r2SCAN meta-GGA gives Co7Li6 (space group P6/m) a magnetic moment per formula unit of 12.22 μB.

GGA-PBEsol predicts that MnCoKAs2 (space group I-4m2) (remark: another spin order may be lower) has a magnetic moment per formula unit of 1.46 μB.

HSE06 hybrid DFT gives SnBiSbO6 (space group P312) a net moment m per formula unit of 0.00 μ_B.

GGA-PBEsol predicts that FeCoRuGe (space group R3m) (remark: another spin order may be lower) has a total spin moment of 4.54 μB per formula unit.

r2SCAN meta-GGA predicts that AgPdSc2 (space group P4/mmm) has a net moment of 0.00 μB/formula unit.

DFT-LDA gives MnO2 (space group Pnnm) a total spin moment per formula unit of 0.00 μB.

DFT-LDA gives BaIrPdO6 (space group P312) (remark: other calculations of this phase find no net moment) a magnetic moment of 2.48 μB/formula unit.

r2SCAN meta-GGA gives SnRh3Sc2 (space group P-3m1) a net moment m per formula unit of 0.50 μ_B.

HSE06 hybrid DFT gives V3Zr3SiAs2 (space group P-62m) (remark: another spin order may be lower) a net moment of 4.99 μB/formula unit.

r2SCAN+U predicts that Ti2Mn6Ca7SrO24 (space group Amm2) has a magnetic moment of 0.00 μB per formula unit.

r2SCAN+rVV10 gives Cu2BaTe2 (space group Pnma) a magnetic moment of 0.00 μB/formula unit.

r2SCAN+rVV10 predicts that TlSbCl4 (space group P21/c) has a net moment per formula unit of 0.00 μB.

r2SCAN+U gives PtFeSr4O8 (space group Cmmm) a net moment per formula unit of 4.91 μB.

r2SCAN meta-GGA gives Cu2FeHf (space group R3m) (remark: the magnetic order is undecided) a total magnetic moment of 0.00 μB per formula unit.

GGA-PBEsol predicts that PaS2 (space group Fm-3m) (remark: another spin order may be lower) has a magnetic moment of 0.98 μB/formula unit.

r2SCAN+rVV10 predicts that Sc2S3-type Lu2Se3 has a total magnetic moment per formula unit of 0.00 μB.

r2SCAN+rVV10 gives AlLaGe (space group I41md) a total spin moment of 0.00 μB per formula unit.

r2SCAN+rVV10 predicts that Ag2PbO2 (space group C2/c) has a total magnetic moment of 0.00 μB/formula unit.

r2SCAN+rVV10 predicts that CaMg5Sb4 (space group P-3m1) has a total magnetic moment of 0.00 μB per formula unit.

r2SCAN meta-GGA gives HfVGe (space group P4/nmm) a net moment per formula unit of 0.00 μB.

GGA-PBEsol gives Cu2Ni3 (space group R-3m) (remark: other calculations of this phase find no net moment) a magnetic moment of 1.51 μB per formula unit.

GGA-PBE gives Pb2MnBa (space group I4/mmm) a magnetic moment per formula unit of 0.00 μB.

r2SCAN meta-GGA gives Zr2TiO6 (space group Pbcn) a magnetic moment of 0.00 μB/formula unit.

DFT-LDA predicts that tetragonal rutile VO2 has a total magnetic moment of 0.97 μB per formula unit.